Simulation summary

With hybrid DFT (HSE06), we obtain for FeLa2LiO6 (R-3) a unit cell volume (hexagonal axes, Z = 3) of 335.4 Å³. With r²SCAN+U, we obtain for FeAgRbF6 (I-4m2) a unit-cell volume of 291.1 Å³ and a number of atoms in the cell of 18. With DFT (PBE), we obtain for RuHfSr2O6 (C2/m) a unit cell volume of 263.4 Å³ and a number of atoms in the cell of 20. With HSEsol, we obtain for KAg2I3 (P21/m) a cell volume of 469.7 Å³ and a number of atoms in the cell of 12. With DFT (r2SCAN), we obtain for Hf2NiGa (P4/mmm) a unit-cell volume of 67.30 Å³ and a number of atoms in the cell of 4. Calculations on Al2In2As3P (Pm) with DFT (PBEsol) yield a unit cell volume (8 atoms) of 196.8 Å³. With DFT (r2SCAN), we obtain for RuMnP (P21/c) a conventional cell volume (12 atoms) of 151.0 Å³. With DFT (r2SCAN), we obtain for CuNi2Ba (R-3m) a cell volume V (hexagonal axes, Z = 3) of 237.5 Å³. Calculations on Al4N3P (P-43m) with optB88-vdW yield a conventional cell volume (8 atoms) of 102.3 Å³ and a volume per atom of 12.78 Å³. With r²SCAN+U, we obtain for Ba2FeO3 (P21/c) a conventional cell volume of 465.6 Å³ and a number of formula units Z of 4. Calculations on Cu4SrAs2 (R-3m) with DFT (r2SCAN) yield a conventional cell volume (hexagonal axes, 21 atoms) of 353.4 Å³. With AM05, we obtain for V2HfN (P4/nmm) a conventional cell volume (Z = 2) of 99.59 Å³ and a volume per atom of 12.45 Å³.